Computed values

Within r2SCAN, monoclinic Ir2Mg3Sr4 [C2/m] is found to have a DOS at the Fermi level (SOC included) of 0.57 per eV per atom.

Hf3TiZn12 [P4/mmm] was studied in r2SCAN, where its DOS at the Fermi level (SOC included) equals 0.56 per eV per atom and its binding energy per atom relative to free atoms (SOC included) equals 2.74 eV per atom.

Within r2SCAN, orthorhombic Bi3Pd4Sr2 [Cmce] is found to have a DOS at the Fermi level (SOC included) of 0.35 per eV per atom.

orthorhombic Pt10LaBa [Pmmm] was studied in r2SCAN, where its DOS at the Fermi level (SOC included) equals 0.65 per eV per atom.

Within r2SCAN+rVV10, rhombohedral Sn4MgSe5 [R-3m] is found to have a DOS at the Fermi level (SOC included) of 0.019 per eV per atom.

KAcAu2As2 [P-3m1] was studied in r2SCAN+rVV10, where its DOS at the Fermi level (SOC included) equals 0.05 per eV per atom.

Within r2SCAN, Pt4Cu2In2B [I4/mmm] is found to have a DOS at the Fermi level (SOC included) of 0.28 per eV per atom.

tetragonal AlPtZr4 [I422] was studied in r2SCAN, where its DOS at the Fermi level (SOC included) equals 0.81 per eV per atom and its binding energy per atom relative to free atoms (SOC included) equals 5.77 eV per atom.

Within r2SCAN+U, cubic Cu3TlNa4F12 [Im-3] is found to have a DOS at the Fermi level (SOC included) of 0.76 per eV per atom.

Within r2SCAN, tetragonal SnZnAu2Li4 [P-4m2] is found to have a DOS at the Fermi level (SOC included) of 0.29 per eV per atom.

tetragonal ZnPt6Ni2 [P42/mnm] was studied in r2SCAN, where its DOS at the Fermi level (SOC included) equals 0.74 per eV per atom and its binding energy per atom relative to free atoms (SOC included) equals 4.81 eV per atom.

Within r2SCAN, tetragonal SnZn4Ba2Si3 [P-4m2] is found to have a DOS at the Fermi level (SOC included) of 0.15 per eV per atom.